According to DFT (PBEsol), defect chalcopyrite CdGa2Se4 [I-4] has a unit cell volume (Z = 2) of 353.8 Å³.